DFT results

amorphous germanium-silicon-arsenic-selenium (19 at.% Ge, 22 at.% Si, 7 at.% As and 52 at.% Se)
functional: r2SCAN+rVV10
remark: a learned potential made the glass
phonon heat capacity Cv(100 K) in the harmonic approximation: 0.227 kJ/(kg K)
phonon heat capacity Cv(150 K) in the harmonic approximation: 0.280 kJ/(kg K)
phonon heat capacity Cv(200 K) in the harmonic approximation: 0.311 kJ/(kg K)
phonon heat capacity Cv(250 K) in the harmonic approximation: 0.330 kJ/(kg K)
phonon heat capacity Cv(300 K) in the harmonic approximation: 0.342 kJ/(kg K)
phonon heat capacity Cv(400 K) in the harmonic approximation: 0.356 kJ/(kg K)

amorphous Hf48Zr31Al21 oxynitride with 7% N
functional: r2SCAN+rVV10
remark: a learned potential made the glass
phonon heat capacity Cv(500 K) in the harmonic approximation: 0.420 kJ/(kg K)
phonon heat capacity Cv(600 K) in the harmonic approximation: 0.435 kJ/(kg K)